{"formula": "Ir6CrW5", "sg": "#71", "xc": "r2SCAN meta-GGA", "electronic density of states at the Fermi level N(EF) [per eV per atom]": 0.44}
{"formula": "VCoKS3", "sg": "#11", "xc": "r2SCAN meta-GGA", "electronic density of states at the Fermi level N(EF) [per eV per atom]": 0.12}
{"formula": "Zr3Se2", "sg": "#139", "xc": "r2SCAN+rVV10", "electronic density of states at the Fermi level N(EF) [per eV per atom]": 0.33}
{"formula": "NbMgSrBaO6", "sg": "#216", "xc": "r2SCAN meta-GGA", "electronic density of states at the Fermi level N(EF) [per eV per atom]": 0.38}
{"formula": "AgTiZrHf", "sg": "#99", "xc": "r2SCAN meta-GGA", "electronic density of states at the Fermi level N(EF) [per eV per atom]": 0.72}
{"formula": "ordered La3Mg0.5Zn1.5", "sg": "#11", "xc": "r2SCAN meta-GGA", "electronic density of states at the Fermi level N(EF) [per eV per atom]": 0.94}
{"formula": "La2CS", "sg": "#166", "xc": "r2SCAN meta-GGA", "electronic density of states at the Fermi level N(EF) [per eV per atom]": 0.074}
{"formula": "ThB4", "sg": "#127", "xc": "r2SCAN meta-GGA", "electronic density of states at the Fermi level N(EF) [per eV per atom]": 0.21}
{"formula": "V3Cr2Rh", "sg": "P4/mmm", "xc": "r2SCAN meta-GGA", "electronic density of states at the Fermi level N(EF) [per eV per atom]": 0.84}
{"formula": "AgZn", "sg": "Cmmm", "xc": "r2SCAN meta-GGA", "electronic density of states at the Fermi level N(EF) [per eV per atom]": 0.25}
{"formula": "AgCe2O2S2", "sg": "#164", "xc": "r2SCAN meta-GGA", "electronic density of states at the Fermi level N(EF) [per eV per atom]": 0.68}
{"formula": "MgIn6Ga8", "sg": "R-3", "xc": "r2SCAN meta-GGA", "electronic density of states at the Fermi level N(EF) [per eV per atom]": 0.43}
{"formula": "Al3PtPd2", "sg": "#123", "xc": "r2SCAN meta-GGA", "electronic density of states at the Fermi level N(EF) [per eV per atom]": 0.30}
{"formula": "GaCuScY", "sg": "#216", "xc": "r2SCAN meta-GGA", "electronic density of states at the Fermi level N(EF) [per eV per atom]": 0.58}
{"formula": "Ru6NbTi5", "sg": "#71", "xc": "r2SCAN meta-GGA", "electronic density of states at the Fermi level N(EF) [per eV per atom]": 0.26}
{"formula": "ordered Ga0.875Al0.125", "sg": "#225", "xc": "r2SCAN meta-GGA", "electronic density of states at the Fermi level N(EF) [per eV per atom]": 0.42}